{"formula": "rhombohedral PdGeO2", "sg": "R-3m", "xc": "MACE-MPA-0 (machine-learned potential)", "cell volume V (hexagonal axes, Z = 3) [Å³]": 149.5}
{"formula": "MnS", "sg": "I-4m2", "xc": "DFT-HSE06", "unit cell volume [Å³]": 88.67, "number of atoms in the cell": 4}
{"formula": "tetragonal BiY2O2", "sg": "I4/mmm", "xc": "DFT-PBEsol", "cell volume [Å³]": 196.5, "number of atoms in the cell": 10, "volume per atom [Å³]": 19.65}
{"formula": "rhombohedral Co4MnTiGe2", "sg": "R-3m", "xc": "DFT-r2SCAN", "unit cell volume (hexagonal axes) [Å³]": 284.9, "number of formula units Z": 3}
{"formula": "orthorhombic Mo3O8", "sg": "Cmmm", "xc": "r2SCAN+rVV10", "unit cell volume [Å³]": 291.1, "number of formula units Z": 2}
{"formula": "monoclinic Na2Cu2P2O7F2", "sg": "C2/c", "xc": "DFT-r2SCAN", "unit-cell volume (60 atoms) [Å³]": 695.4, "volume per atom [Å³]": 11.59}
{"formula": "hexagonal PtRu2W9C8", "sg": "P-6m2", "xc": "DFT-r2SCAN", "unit cell volume [Å³]": 226.4, "number of atoms in the cell": 20, "volume per atom [Å³]": 11.32}
{"formula": "hexagonal PbPdLi", "sg": "P63/mmc", "xc": "DFT-r2SCAN", "conventional cell volume [Å³]": 112.7, "number of atoms in the cell": 6}